First-principles data

Zn2CoWO6 (R3) was studied in r2SCAN+U, where its theoretical Eg^dir equals 2.65 eV and its theoretical band-gap energy (incl. SOC) equals 2.55 eV.
The (100) facet of monoclinic BaCaCuO₃ (C2/m) (BaCaO₂ termination above Cu₂O₂, from the bulk band edges) was studied in DFT (r2SCAN), where its E_vac − E_VBM equals 2.46 eV.
Within DFT (r2SCAN), Ti6NiPt5 (C2/m) is found to have a ρ × λ (worst axis) of 14.1 ×10⁻¹⁶ Ω m².
RbNa2RhH6 (P-3m1) was studied in DFT (r2SCAN), where its electron occupation of the 4p subshell per rubidium atom equals 6.0, its occupied Rb 4p band center relative to the valence band maximum equals -10.69 eV, its electron occupation of the 4d subshell per rhodium atom equals 8.4, its occupied Rh 4d band center relative to the valence band maximum equals -0.90 eV, its electron occupation of the 1s subshell per hydrogen atom equals 1.3 and its occupied H 1s band center relative to the valence band maximum equals -1.82 eV.
tetragonal Ti₂Mn (I4/mmm) was studied in PET-OMat-S (machine-learned potential), where its volume per atom equals 14.6 Å^3/atom.
PbCl2-type BaBrCl (Pnma) was studied in hybrid DFT (HSE06), where its theoretical bandgap energy equals 5.61 eV.
Within r2SCAN+rVV10, Hf2TaS3Te3 (P3m1) (remark: without LO-TO splitting) is found to have a highest Γ-point phonon frequency of 318 1/cm.
Within DFT (r2SCAN), monoclinic Na₃YbF₇ (Cm) is found to have a density of states at the Fermi level of 0.19 per eV per atom.
Within DFT (r2SCAN), monoclinic CsCr₅S₈ (C2/m) is found to have a theoretical Eg^dir of 1.27 eV.
Within DFT (r2SCAN), rhombohedral Sc₄CoNi₂Pd (R3̄m) is found to have a plasma frequency ωp of 2.73 eV, an rms band velocity at the Fermi level of 3.10 ×10⁵ m/s, a product of electrical resistivity ρ and carrier mean free path λ of 22.5 ×10⁻¹⁶ Ω m², a smallest principal plasma frequency of 1.92 eV, a maximum Drude plasma frequency of 3.05 eV and a ρλ along the most favorable axis of 18.7 ×10⁻¹⁶ Ω m².
CoNi4Pt7 (P-1) was studied in DFT (r2SCAN), where its local magnetic moment on Co equals 2.17 μB.
triclinic NH₄Sb(PO₄)F·H₂O (P1̄) was studied in r2SCAN+rVV10, where its Bader partial charge averaged over N sites equals -1.20 e, its Bader partial charge averaged over H sites equals 0.55 e, its Bader partial charge averaged over Sb sites equals 2.10 e, its Bader partial charge averaged over P sites equals 3.87 e, its Bader partial charge averaged over O sites equals -1.47 e and its Bader partial charge averaged over F sites equals -0.75 e.
Within r2SCAN+rVV10, SbCl3F2 (I-4) is found to have an in-plane (ab) electron effective mass of 0.98 mₑ and an electron effective mass along the c axis of 0.53 mₑ.
The (112̄0) facet of rhombohedral Li₂PbTeO₆ (R3) was studied in HSE06, as a correction to r2SCAN+rVV10, where its surface ionization energy (HSE06) equals 9.08 eV and its surface electron affinity (EA) from the HSE06 hybrid functional equals 6.54 eV.
TiCu6Al6 (Immm) was studied in DFT (r2SCAN), where its density of states at the Fermi level equals 0.24 per eV per atom.
LaMn4P12 (Im-3) was studied in DFT (r2SCAN), where its interband imaginary permittivity ε″ at 0.5 eV equals 52, its interband imaginary permittivity ε″ at 0.75 eV equals 23, its interband imaginary permittivity ε″ at 1 eV equals 8.8, its interband imaginary permittivity ε″ at 1.25 eV equals 7.7, its interband imaginary permittivity ε″ at 1.5 eV equals 8.1 and its interband imaginary permittivity ε″ at 2 eV equals 11.
Within r2SCAN+U, rhombohedral Sr₃YFeO₆ (R3̄c) is found to have a separation of the two highest valence bands in the VBM spin channel of 0.00 eV.
Within DFT (r2SCAN), orthorhombic Sc₃Ag₄Ge₂Si₂ (Immm) is found to have a density of states at the Fermi level of 0.24 per eV per atom.
CsAuCl2 (P63/mmc) was studied in r2SCAN+rVV10, where its Bader partial charge averaged over Cs sites equals 0.89 e, its Bader partial charge averaged over Au sites equals 0.26 e and its Bader partial charge averaged over Cl sites equals -0.57 e.
trigonal CsKTeSe (P3m1) (uniaxial [112̄0] strain of +2.4%) was studied in PBEsol0, where its theoretical bandgap energy equals 2.08 eV.
Within DFT (r2SCAN), orthorhombic Sr₂Ag₄Zn₅ (Fmmm) is found to have an optical dielectric constant (real part, 633 nm) of -10 and an ε2 at 633 nm of 13.
SrAg2F6 (P21/m) was studied in DFT (r2SCAN), where its Bader partial charge averaged over Ag sites equals 1.27 e, its Bader partial charge averaged over Sr sites equals 1.73 e and its Bader partial charge averaged over F sites equals -0.71 e.
Within r2SCAN+U, In2PuO6 (P42/mnm) is found to have an electron occupation of the 5f subshell per plutonium atom of 4.7, an occupied Pu 5f band center relative to the valence band maximum of -1.79 eV, an electron occupation of the 2p subshell per oxygen atom of 4.7 and an occupied O 2p band center relative to the valence band maximum of -2.33 eV.
The (010) facet of orthorhombic In₂Te₃ (Imm2) (In termination above Te) was studied in r2SCAN+rVV10, where its surface energy equals 0.51 J/m².